Simulation summary

| Formula | Symmetry | Method | Modulus of rigidity [GPa] | Young's modulus E [GPa] |
|---|---|---|---|---|
| cubic Nb3Fe20B6 | Fm-3m | r²SCAN | 92 | 241 |